First-principles data

Compound; Symmetry; Theory; ΔEf [eV per atom]
Ga2Zn6Au; Immm; r²SCAN; -0.02